Simulation summary

| Crystal | Symmetry | Functional | E_f [eV atom⁻¹] |
|---|---|---|---|
| Ga2C | P-3m1 | r²SCAN-L | 0.53 |
| tetragonal LaSc2Zn | P4/mmm, no. 123 | AM05 | -0.13 |
| orthorhombic BaAgO2 | Cmcm, no. 63 | r2SCAN | -1.57 |
| Ca4BiTeSBr | I-4m2 | PBEsol | -1.61 |